Calculated properties

Ge2TeSe [Pm]
functional: HSE06 with spin–orbit coupling
carrier concentration n = p in the undoped material at 300 K: 2.1e+17 cm⁻³
carrier concentration n = p in the undoped material at 600 K: 2.6e+18 cm⁻³
carrier concentration n = p in the undoped material at 900 K: 1.1e+19 cm⁻³

RuO2 [P42/mnm], +3% biaxial strain in the (110) plane, other dimensions held
functional: rSCAN
DOS within ~0.2 eV of EF: 0.557 states/eV per atom

Ba₃VNbO₈ [R3̄m, no. 166], substitutionally disordered alloy
functional: HSE
calculated band gap with SOC: 5.52 eV

ZnCd₂S₂Te [P3m1, no. 156]
functional: PET-OMat-S (machine-learned potential)
Hill shear modulus: 17.04 GPa
Young's modulus (Voigt–Reuss–Hill average): 45.55 GPa
stiffness matrix element C11: 67.78 GPa
stiffness matrix element C12: 32.16 GPa
stiffness matrix element C13: 32.61 GPa
stiffness matrix element C33: 90.98 GPa

InAgTeSe [Cc, no. 9], H interstitial (Hᵢ), in the growth that favours it most
functional: r²SCAN+rVV10 with HSE06 band edges
remark: further charges may be stable
defect formation energy at the valence band maximum (q = +1): 0.98 eV
defect formation energy at the valence band maximum (q = -1): 2.78 eV

Mn₃ZnO₁₀ [P1, no. 1]
functional: r²SCAN+U+rVV10
E_above_hull: 77 meV atom⁻¹
density: 3.64 g cm⁻³

Sc5Si2Te2 [Cmce]
functional: r²SCAN
density of states at the Fermi level with spin-orbit coupling: 0.60 per eV per atom

CuLa₃N₃ [P4/mmm, no. 123]
functional: r²SCAN+rVV10
G-modulus: 65 GPa
modulus of elasticity in tension: 167 GPa